monoclinic IrPt2S6 (space group C2/m) was studied in rVV10, where its unit cell volume (18 atoms) equals 358.7 Å³.
Within vdW-DF3-opt1, ZrSiO4 (space group Cmmm) is found to have a unit cell volume (12 atoms) of 124.3 Å³.
Within WC, tetragonal MgIn2SiO6 (space group I4/m) is found to have a unit cell volume (Z = 2) of 203.9 Å³.
Within PET-OMAD-S (machine-learned potential), monoclinic BaSb2P (space group C2/m) is found to have a unit cell volume of 496.8 Å³, a number of formula units Z of 4 and a volume per atom of 31.05 Å³.
Within r²SCAN, orthorhombic NdNiSn (space group Pnma) is found to have a unit cell volume (12 atoms) of 260.4 Å³ and a volume per atom of 21.70 Å³.
Within SevenNet-l3i5 (machine-learned potential), rock-salt CdTe (space group Fm-3m) is found to have a unit cell volume of 230.8 Å³ and a number of formula units Z of 4.
trigonal Pb2SnSeTe2 (space group P-3m1) was studied in PET-OMat-S (machine-learned potential), where its unit cell volume equals 196.7 Å³ and its number of atoms in the cell equals 6.
Within r²SCAN, orthorhombic Ba(ClO3)2 (space group Fdd2) is found to have a unit cell volume (Z = 8) of 1223 Å³.
Within r2SCAN+U+rVV10, Ba2FeO3Br (space group P4/nmm) is found to have a unit cell volume (14 atoms) of 260.1 Å³.
Within r2SCAN+U+rVV10, triclinic (H3O)Mn(HSO4)(O2)(SO4)·4H2O (space group P-1) is found to have a unit cell volume (Z = 2) of 560.4 Å³.
Within MACE-MPA-0 (machine-learned potential), tetragonal Mn2B (space group I4/mcm) is found to have a unit cell volume (Z = 4) of 106.3 Å³ and a volume per atom of 8.858 Å³.
rhombohedral Sb (space group R-3m) was studied in PBE, where its unit cell volume (hexagonal axes) equals 190.1 Å³, its number of atoms in the cell equals 6 and its volume per atom equals 31.68 Å³.